First-principles data

- V8Fe (I4/mmm): r²SCAN TMF 465 K, asymptotic Curie temperature -667 K, magnon bandwidth 498 meV
- LuCo2Ge2(001) (I4/mmm), terminated by a half layer of Lu, with Ge beneath: r²SCAN workfunction 3.12 eV
- Zr3SnO8 (P-43m): r²SCAN average volume per atom 11.2 Å³/atom
- ordered SnI1.75Br0.25 (P3m1): r²SCAN+rVV10 shifted to the HSE06 gap refractive index at 589 nm (E ⊥ c) 2.90, n (E ∥ c, λ = 589 nm) 2.81